DFT results

According to r²SCAN+U, Sr4Fe3ReO12 in Im-3m has an electrons per atom (filled shells, Fe 3d) of 5.7, a band centre from the valence band top (filled shells, Fe 3d) of -5.85 eV, an electrons per atom (filled shells, Re 5d) of 3.8, a band centre from the valence band top (filled shells, Re 5d) of -7.27 eV, an electrons per atom (filled shells, O 2p) of 5.1 and a band centre from the valence band top (filled shells, O 2p) of -3.44 eV.
According to DFT-r2SCAN, LaIr₂Si in Cmcm has an electrons per atom (filled shells, La 5d) of 2.1, a band centre from the Fermi level (filled shells, La 5d) of -2.93 eV, an electrons per atom (filled shells, La 4f) of 0.2, a band centre from the Fermi level (filled shells, La 4f) of -1.99 eV, an electrons per atom (filled shells, Ir 5d) of 8.1 and a band centre from the Fermi level (filled shells, Ir 5d) of -2.93 eV.
According to r²SCAN+rVV10, C₁₆H₂₄Br₂N₄O₂S₂ in P1̄ has an electrons per atom (filled shells, C 2p) of 2.7, a band centre from the valence band top (filled shells, C 2p) of -5.28 eV, an electrons per atom (filled shells, H 1s) of 0.6, a band centre from the valence band top (filled shells, H 1s) of -6.16 eV, an electrons per atom (filled shells, O 2p) of 5.0 and a band centre from the valence band top (filled shells, O 2p) of -4.74 eV.
At the r²SCAN+rVV10 level, Pb₉(ClO₄)₂F₁₆ in R3̄ shows an electrons per atom (filled shells, Pb 6s) of 1.9, a band centre from the valence band top (filled shells, Pb 6s) of -4.20 eV, an electrons per atom (filled shells, Pb 6p) of 0.7, a band centre from the valence band top (filled shells, Pb 6p) of -3.17 eV, an electrons per atom (filled shells, Cl 3p) of 1.4 and a band centre from the valence band top (filled shells, Cl 3p) of -7.46 eV.
According to r²SCAN+U, NiPu₂O₈ in C2/m has an electrons per atom (filled shells, O 2p) of 4.4 and a band centre from the valence band top (filled shells, O 2p) of -2.51 eV.
At the DFT-r2SCAN level, Pd₈As₂Te in C2/m shows an electrons per atom (filled shells, Pd 4d) of 9.3, a band centre from the Fermi level (filled shells, Pd 4d) of -3.05 eV, an electrons per atom (filled shells, As 4s) of 1.6, a band centre from the Fermi level (filled shells, As 4s) of -12.36 eV, an electrons per atom (filled shells, As 4p) of 3.4 and a band centre from the Fermi level (filled shells, As 4p) of -5.15 eV.
According to DFT-r2SCAN, In6Ga3Sn in R32 has an electrons per atom (filled shells, Ga 4p) of 2.1, a band centre from the Fermi level (filled shells, Ga 4p) of -3.52 eV, an electrons per atom (filled shells, Sn 5s) of 1.5, a band centre from the Fermi level (filled shells, Sn 5s) of -6.77 eV, an electrons per atom (filled shells, Sn 5p) of 2.5 and a band centre from the Fermi level (filled shells, Sn 5p) of -3.04 eV.
According to DFT-r2SCAN, La₂ZrRh₄As₃ in P4̄m2 has an electrons per atom (filled shells, La 5d) of 2.2, a band centre from the Fermi level (filled shells, La 5d) of -2.68 eV, an electrons per atom (filled shells, La 4f) of 0.2, a band centre from the Fermi level (filled shells, La 4f) of -2.01 eV, an electrons per atom (filled shells, Zr 4d) of 3.0 and a band centre from the Fermi level (filled shells, Zr 4d) of -2.77 eV.